Simulation summary

crystal & space group & case & method & remark & result \\
\hline
2H-silver cobaltite & - & nitrogen on the oxygen site, Δμ at the growth limit of lowest defect ΔH_f & r2SCAN with HSE06 band edges & - & E_form at the VBM (q = -1) 4.65 eV \\
lithium hexafluoroarsenate(V) & R-3 & arsenic-on-lithium antisite, Δμ at the growth limit of lowest defect ΔH_f & r2SCAN with HSE06 band edges & further charges may be stable & E_form at the VBM (q = +2) -5.67 eV; E_form at the VBM (q = +1) -0.71 eV; E_form at the VBM (q = 0) 3.71 eV; E_form at the VBM (q = -1) 9.77 eV; E_form at the VBM (q = -2) 16.09 eV \\
Na3SiSe4 & P21/c & nitrogen on the selenium site, 4e site, x = 0.48, y = 0.15, z = 0.22, in the growth limit that most favours the defect & r2SCAN+rVV10 with HSE06 band edges & - & E_form at the VBM (q = +1) 2.58 eV; E_form at the VBM (q = 0) 2.77 eV; E_form at the VBM (q = -1) 4.11 eV \\
double perovskite Sr2ScSbO6 & P21/c & nitrogen on the oxygen site, 4e site, x = 0.31, y = 0.23, z = 0.03, in the growth limit that most favours the defect & r2SCAN with HSE06 band edges & - & E_form at the VBM (q = +1) 1.60 eV; E_form at the VBM (q = 0) 3.07 eV; E_form at the VBM (q = -1) 5.37 eV \\